Computed values

compound	symmetry	method	result
MnGaAl	P4<sub>2</sub>/mmc	DFT-r2SCAN	formation energy relative to the convex hull 61 meV atom⁻¹; cohesion energy 3.39 eV/atom; DOS at E<sub>F</sub> 0.53 per eV per atom; unrenormalized Sommerfeld coefficient γ<sub>0</sub> 3.75 mJ/(mol K²); mass density 5.15 g/cc
Mg2Ir3Ge	R-3m	DFT-r2SCAN	formation energy relative to the convex hull 75 meV atom⁻¹; cohesion energy 5.14 eV/atom; DOS at E<sub>F</sub> 0.80 per eV per atom; unrenormalized Sommerfeld coefficient γ<sub>0</sub> 11.28 mJ/(mol K²); mass density 12.04 g/cc; ΔE<sub>f</sub> with SOC -0.360 eV/atom